Simulation summary

Ca3AuSn3Bi2 (space group P-62m, no. 189) was studied in r2SCAN+rVV10, where its states at the Fermi level equals 0.45 per eV per atom. Within HSE06, AgCoIrF6 (space group P-31c) is found to have a calculated least direct gap of 3.82 eV and a calculated band gap with spin-orbit coupling of 3.50 eV. Mg3In4Sn (space group C2/m) was studied in r²SCAN, where its plasma frequency equals 7.38 eV, its rms Fermi velocity equals 10.9 ×10⁵ m/s, its resistivity times mean free path equals 10.6 ×10⁻¹⁶ Ω m², its lowest plasma frequency equals 6.37 eV, its highest plasma frequency equals 8.09 eV and its resistivity times mean free path along best axis equals 9.40 ×10⁻¹⁶ Ω m². Within r2SCAN+rVV10, CsRb2Bi2Cl9 (space group P-3m1) is found to have a mean Bader charge (Cs) of 0.89 e, a mean Bader charge (Rb) of 0.90 e, a mean Bader charge (Bi) of 1.71 e and a mean Bader charge (Cl) of -0.68 e. Within r²SCAN, Y3CBi (space group Cmcm, no. 63) is found to have an energy above hull of 0.0 meV/atom, a cohesive energy of 5.17 eV/atom, a density of 6.65 g/cm³ and a formation energy with spin-orbit coupling of -0.703 eV/atom. solid hydrogen peroxide (HO) was studied in r2SCAN+D3(BJ), where its lowest optical phonon at the zone centre (negative if imaginary) equals 96.83 cm⁻¹. Within r²SCAN, Hf2Rh3Zn2 (space group C2/m, no. 12) is found to have an interband ε2 (0.5 eV) of 22, an interband ε2 (0.75 eV) of 31, an interband ε2 (1 eV) of 27, an interband ε2 (1.25 eV) of 27, an interband ε2 (1.5 eV) of 23 and an interband ε2 (2 eV) of 20. Within r2SCAN+D4, UBr3F (space group C2/m) is found to have a barrier to sliding of 3.10 meV/Å² and a barrier to sliding, at the harder gap if there are two of 3.10 meV/Å². Within r²SCAN, K2EuIrO6 (space group Fm-3m) is found to have a states at Fermi level with spin-orbit coupling of 0.48 per eV per atom. Within r²SCAN, CaCu4Si3 (space group P4/mmm, no. 123) is found to have a reflectance (450 nm) of 20 %, a reflectance (550 nm) of 55 %, a reflectance (633 nm) of 69 % and a reflectance (650 nm) of 71 %. Zr4Sn2CN (space group P-3m1, no. 164) was studied in r²SCAN, where its volume equals 17.7 Å³/atom. Within r²SCAN, N on Se's site next to a vacancy of Zn in zinc-blende ZnSe (space group F-43m) (remark: N_Se–v_Zn can rearrange into a lower defect) is found to have a binding energy (positive if they attract) (N_Se(-1) + v_Zn(-1) → N_Se–v_Zn(-2)) of -0.06 eV and a binding energy (positive if they attract) (N_Se(-1) + v_Zn(-2) → N_Se–v_Zn(-3)) of -1.53 eV. Mg16Al12Ge (space group R3m) was studied in r²SCAN, where its field gradient Vzz (Ge) equals -9.02 ×10²¹ V/m², its field gradient's asymmetry (Ge) equals 0.00, its quadrupole coupling size (Ge) equals 42.8 MHz and its highest NQR line (Ge) equals 7.13 MHz. NaPuF4 (space group P4/mmm) was studied in r²SCAN, where its density equals 6.60 g/cm³. Ta2MoSeS5 (space group Cm, no. 8) was studied in r2SCAN+rVV10, where its band centre from the Fermi level (filled shells, S 3p) equals -3.26 eV. Within r2SCAN+rVV10, Rb2HfI4Br2 (space group I4/mmm) is found to have a quadrupole coupling size (Hf) of 1262 MHz, a highest NQR line (Hf) of 270 MHz, a field gradient Vzz (I) of 20.7 ×10²¹ V/m², a field gradient's asymmetry (I) of 0.26, a quadrupole coupling size (I) of 345 MHz and a highest NQR line (I) of 102 MHz. Within r²SCAN, amorphous Fe-B-Nb-Co alloy (20 at.% B, 13 at.% Nb and 10 at.% Co, balance Fe) (remark: a learned potential made the glass) is found to have a density of 7.66 g/cm³. Zr3Fe8Sn (space group R3m, no. 160) was studied in r²SCAN, where its states at the Fermi level per eV per atom of its element (Zr 4d) equals 0.29, its states at the Fermi level per eV per atom of its element (Fe 3d) equals 0.31, its states at the Fermi level per eV per atom of its element (Sn 5s) equals 0.017 and its states at the Fermi level per eV per atom of its element (Sn 5p) equals 0.23. Within r2SCAN+rVV10, orthorhombic Ir3Si4(100) deposited on hexagonal Mg(0001) is found to have a work of separation of 2.17 J/m², a shortest distance across of 2.61 Å and a contact potential of 0.832 eV. Sr6Au2Ga (space group Fmmm, no. 69) was studied in r2SCAN+rVV10 (remark: metallic, and in good metals electrons carry most of the heat), where its bulk over shear modulus equals 1.72, its longitudinal sound speed equals 2.92 km/s, its transverse sound speed equals 1.67 km/s, its mean sound speed equals 1.86 km/s, its Debye temperature equals 168 K and its minimum lattice thermal conductivity equals 0.32 W/(m K). Within r2SCAN+rVV10, hexagonal Co(0001) deposited on orthorhombic SrCO3(100) is found to have a shortest distance across of 2.12 Å and an interface dipole of 1.43 eV. Within r²SCAN, CaRh2Al2 (space group P4/nmm, no. 129) is found to have a width of hyperbolic range of 0.00 eV and a mean interband ε2 from 800 to 2500 nm of 45. Within r2SCAN+U, Co3Fe(PO4)4 (space group Pm, no. 6) is found to have a net magnetic moment of 0.04 μB/atom. Within r²SCAN, Zr2TiInC (space group P4/mmm) is found to have a reflectance (450 nm) of 54 %, a reflectance (550 nm) of 50 %, a reflectance (633 nm) of 47 % and a reflectance (650 nm) of 46 %. Within r²SCAN, Ag3BiO4 (space group P-43n, no. 218) is found to have an interband ε2 (0.5 eV) of 30, an interband ε2 (0.75 eV) of 13, an interband ε2 (1 eV) of 5.1, an interband ε2 (1.25 eV) of 0.81, an interband ε2 (1.5 eV) of 1.5 and an interband ε2 (2 eV) of 2.0. Within r2SCAN+rVV10, hexagonal TiSe(10-10) deposited on cubic BaMoO3(110) is found to have a work of separation of 1.71 J/m², a shortest distance across of 1.92 Å and a contact potential of 0.479 eV. Within r2SCAN with HSE06 band edges, Mo at the vanadium position in lanthanum orthovanadate (space group P2_1/c, no. 14) is found to have a unpaired electrons (charge +1) of 0.00 and a unpaired electrons (charge 0) of 1. Ta3WSe8 (space group Cm, no. 8) was studied in r2SCAN+rVV10, where its elastic constant (C44) equals 60.5 GPa, its elastic constant (C55) equals 15.2 GPa, its elastic constant (C66) equals 15.3 GPa, its elastic constant (C15) equals 1.3 GPa, its elastic constant (C25) equals -8.4 GPa and its elastic constant (C35) equals -18.1 GPa. Within r²SCAN, La2RhSe (space group R-3m, no. 166) is found to have a phonon-limited resistivity at 300 K of 41.9 μΩ cm. Hole-type charge carriers in wolframite-type scandium orthoniobate (space group P2/c, no. 13) was studied in HSE06+SOC, where its Seebeck coefficient at 900 K (doping 1e+18 per cm³) equals 880 μV/K, its Seebeck coefficient at 900 K (doping 1e+19 per cm³) equals 682 μV/K, its Seebeck coefficient at 900 K (doping 1e+20 per cm³) equals 483 μV/K and its Seebeck coefficient at 900 K (doping 1e+21 per cm³) equals 286 μV/K. Within r²SCAN, ScAg7 (space group Fm-3m) is found to have a states at the Fermi level per eV per atom of its element (Sc 3d) of 0.85 and a states at the Fermi level per eV per atom of its element (Ag 4d) of 0.039. LaAuZnGe2 (space group I-4m2, no. 119) was studied in r²SCAN, where its states at the Fermi level equals 0.25 per eV per atom.